First-principles data

[PBEsol] magnesium tin nitride (space group P3m1, No. 156): unit cell volume = 56.44 Å³, number of atoms in the cell = 4, volume per atom = 14.11 Å³
[r2SCAN] Ag1 Li60 Nb11 O60 (space group Pm, No. 6): unit-cell volume (132 atoms) = 1279 Å³